{"compound": "YMg₈Cu₄", "space_group": "I4/mmm, No. 139", "method": "r2SCAN", "ΔE_hull [meV/atom]": 40, "cohesive energy of the solid [eV/atom]": 2.65, "density of states at the Fermi level [per eV per atom]": 0.49, "unrenormalized Sommerfeld coefficient γ_0 [mJ/(mol K²)]": 15.1, "density [g/cm³]": 3.73}